r²SCAN+rVV10 run on monoclinic CsCeS₃ (C2/m, No. 12) finished: m_e* at 21° from the ab-plane normal = 32 m₀
r²SCAN+U run on triclinic La₄Co₃RuO₁₂ (P1̄, No. 2) finished: Bader volume averaged over La sites = 17.4 Å3, Bader volume averaged over Co sites = 8.1 Å3, Bader volume averaged over Ru sites = 9.5 Å3, Bader volume averaged over O sites = 11.6 Å3